DFT results

[PBEsol] O6Rh2W (P-31m, No. 162): net magnetic moment = 0.00 μB/formula unit
[PBE] O7P2V (P-1, No. 2): magnetic moment = 0.00 μB per formula unit
[r²SCAN] CaF11Hf2 (Ibam, No. 72): net moment per formula unit = 1.00 μB
[r²SCAN] Br2HfO (Immm, No. 71): total magnetic moment = 0.00 μB/formula unit
[HSEsol] Cl6Rb2Sb (P4/mmm, No. 123): magnetic moment = 0.00 μB/formula unit
[rSCAN] SeTe3VW (P3m1, No. 156) (remark: another spin order may be lower): total spin moment = 1.01 μB/formula unit
[PBEsol] CaMnRuP2 (F222) (remark: another spin order may be lower): total magnetic moment per formula unit = 0.81 μ_B
[r²SCAN] Ca2CuGa (P21/m, No. 11): net magnetic moment = 0.00 μB per formula unit